First-principles data

W2Fe3Si (P63/mmc), (10-10) surface, 12.2 Å film / PBEsol / average nearest-neighbor distance ⟨dNN⟩: 2.413 Å / film thickness (nucleus to nucleus): 11.07 Å / separation of the closest pair of atoms: 2.205 Å
Mn2Ni3 (#166), -3.6% equibiaxial strain in (10-10), other strain components zero / PBEsol / average nearest-neighbor distance ⟨dNN⟩: 2.342 Å / d_min(Mn–first shell): 2.325 Å / largest Mn–ligand distance in the first coordination shell: 2.419 Å
Fe5Si (#189), +1% equibiaxial strain in (0001), other strain components zero / PBEsol / average nearest-neighbor distance ⟨dNN⟩: 2.438 Å / d_min(Si–first shell): 2.436 Å / largest Si–ligand distance in the first coordination shell: 2.463 Å
PoGa2Se4 (#87), (100) face, 11.3 Å thick film / HSE06 / average nearest-neighbor distance ⟨dNN⟩: 2.461 Å / film thickness (nucleus to nucleus): 10.52 Å / separation of the closest pair of atoms: 2.362 Å
ordered SnSe0.5Te0.5, 2D slab / rev-vdW-DF2 / average nearest-neighbor distance ⟨dNN⟩: 2.864 Å / vertical height h between the lowest and highest atoms: 9.205 Å / lattice parameter a: 4.373 Å / cell parameter along the b axis: 4.503 Å / avg. 1NN shell distance (Sn site): 2.890 Å
HfW2N (#129), fixed HfTa2N cell / PBEsol / average nearest-neighbor distance ⟨dNN⟩: 2.372 Å / avg. 1NN shell distance (W site): 2.733 Å
ordered MgS0.5Se0.5 (#122), (110) face, 8.2 Å thick film / HSE06 / average nearest-neighbor distance ⟨dNN⟩: 2.425 Å / film thickness (nucleus to nucleus): 6.507 Å / separation of the closest pair of atoms: 2.358 Å
TiHfGa6 (P4/mmm), on the lattice of ScHfGa6 / r2SCAN / average nearest-neighbor distance ⟨dNN⟩: 2.841 Å / ⟨dNN⟩ (Ti site, 12-fold coordination): 2.845 Å
SrPb2O2Cl2 (#12), 2D slab, 2-layer / r2SCAN+rVV10 / average nearest-neighbor distance ⟨dNN⟩: 2.452 Å / vertical height h between the lowest and highest atoms: 10.34 Å / mean spacing of neighbouring layers: 6.417 Å
MgRuGa (#107), (110) face, 6.7 Å thick film / r2SCAN / average nearest-neighbor distance ⟨dNN⟩: 2.572 Å / film thickness (nucleus to nucleus): 4.665 Å / separation of the closest pair of atoms: 2.435 Å
SrCoSi (#129), (100) face, 9.7 Å thick film / r2SCAN / average nearest-neighbor distance ⟨dNN⟩: 2.476 Å / film thickness (nucleus to nucleus): 8.387 Å / separation of the closest pair of atoms: 2.166 Å
NbTi2MoB4 (#38), fixed NbW2MoB4 cell / r2SCAN / average nearest-neighbor distance ⟨dNN⟩: 2.090 Å / ⟨dNN⟩ (Ti site, 7-fold coordination): 2.378 Å
PtPdIn (#12), (010) face, 4.1 Å thick film / r2SCAN / average nearest-neighbor distance ⟨dNN⟩: 2.742 Å / film thickness (nucleus to nucleus): 2.370 Å / separation of the closest pair of atoms: 2.729 Å
MgSnN2 (#8), fixed MgGeN2 cell / r2SCAN / average nearest-neighbor distance ⟨dNN⟩: 1.949 Å / ⟨dNN⟩ (Sn site, 4-fold coordination): 1.993 Å
Ag2CuPO4 (#1), uniaxial ε_[001] = +1.6%, ε⊥ = 0 / HSE06 / average nearest-neighbor distance ⟨dNN⟩: 1.779 Å / d_min(Ag–first shell): 2.319 Å / largest Ag–ligand distance in the first coordination shell: 2.761 Å
Ba2AgCuS4 (C2/m), on the lattice of Sr2AgCuS4 / r2SCAN / average nearest-neighbor distance ⟨dNN⟩: 2.432 Å / ⟨dNN⟩ (Ba site, 6-fold coordination): 2.985 Å
Sc3Y2GaN6 (P3m1), on the lattice of Sc3In2GaN6 / r2SCAN / average nearest-neighbor distance ⟨dNN⟩: 2.058 Å / ⟨dNN⟩ (Y site, 4-fold coordination): 2.185 Å
Ti6CO2 (#58), (001) face, 8.9 Å thick film / r2SCAN / average nearest-neighbor distance ⟨dNN⟩: 2.029 Å / film thickness (nucleus to nucleus): 7.340 Å / separation of the closest pair of atoms: 1.949 Å
HfO2 (#31), strained +1.12% in shear between [100] and [010] / r2SCAN / average nearest-neighbor distance ⟨dNN⟩: 2.072 Å / d_min(O–first shell): 2.062 Å / largest O–ligand distance in the first coordination shell: 2.301 Å
NiCuAl2 (#67), fixed IrCuAl2 cell / r2SCAN / average nearest-neighbor distance ⟨dNN⟩: 2.552 Å / ⟨dNN⟩ (Ni site, 14-fold coordination): 2.766 Å
Ba2ZrPbO6 (Fm-3m), +1% uniaxial strain along [111], other dimensions held / r2SCAN / average nearest-neighbor distance ⟨dNN⟩: 2.279 Å / d_min(Ba–first shell): 2.999 Å / largest Ba–ligand distance in the first coordination shell: 3.021 Å
Ti4PdS8 (#119), (001) face, 9.9 Å thick film / r2SCAN / average nearest-neighbor distance ⟨dNN⟩: 2.353 Å / film thickness (nucleus to nucleus): 7.993 Å / separation of the closest pair of atoms: 2.262 Å
Fe4AlSi3 (#123), -2.4% equibiaxial strain in (100), other strain components zero / r2SCAN / average nearest-neighbor distance ⟨dNN⟩: 2.314 Å / d_min(Al–first shell): 2.345 Å / largest Al–ligand distance in the first coordination shell: 2.380 Å
AgMnTiS4 (#74), +3% equibiaxial strain in (001), other strain components zero / r2SCAN / average nearest-neighbor distance ⟨dNN⟩: 2.459 Å / d_min(Mn–first shell): 2.443 Å / largest Mn–ligand distance in the first coordination shell: 2.683 Å
2H-SiC (P63mc), +2.4% shear strain between [11-20] and [1-100] / r2SCAN / average nearest-neighbor distance ⟨dNN⟩: 1.875 Å / d_min(Si–first shell): 1.875 Å / largest Si–ligand distance in the first coordination shell: 1.897 Å
Sc3Rh2, (0001) film, about 11 Å thick, with Zr for the outermost Sc / PBEsol / average nearest-neighbor distance ⟨dNN⟩: 2.679 Å / vertical height h between the lowest and highest atoms: 9.091 Å / distance from a substituted site to the nearest host atom in the film: 2.602 Å
Pd3CuGa2 (#72), (010) face, 19.7 Å thick film / r2SCAN / average nearest-neighbor distance ⟨dNN⟩: 2.492 Å / film thickness (nucleus to nucleus): 17.32 Å / separation of the closest pair of atoms: 2.462 Å
SrNiAl2 (#166), (11-20) face, 10.4 Å thick film / r2SCAN / average nearest-neighbor distance ⟨dNN⟩: 2.626 Å / film thickness (nucleus to nucleus): 9.148 Å / separation of the closest pair of atoms: 2.337 Å
CdAs2 (#92), (100) face, 8.4 Å thick film / HSE06 / average nearest-neighbor distance ⟨dNN⟩: 2.473 Å / film thickness (nucleus to nucleus): 7.969 Å / separation of the closest pair of atoms: 2.261 Å
MgHg3S2Te2 (#160), +2% equibiaxial strain in (0001), other strain components zero / r2SCAN / average nearest-neighbor distance ⟨dNN⟩: 2.671 Å / d_min(S–first shell): 2.564 Å / largest S–ligand distance in the first coordination shell: 2.690 Å
Ca2Mg3Au2Ga (#8), (010) face, 6.5 Å thick film / r2SCAN / average nearest-neighbor distance ⟨dNN⟩: 2.770 Å / film thickness (nucleus to nucleus): 4.400 Å / separation of the closest pair of atoms: 2.630 Å
HfCuIr2Co2Al2 (#115), +3% equibiaxial strain in (001), other strain components zero / r2SCAN / average nearest-neighbor distance ⟨dNN⟩: 2.618 Å / d_min(Ir–first shell): 2.610 Å / largest Ir–ligand distance in the first coordination shell: 3.140 Å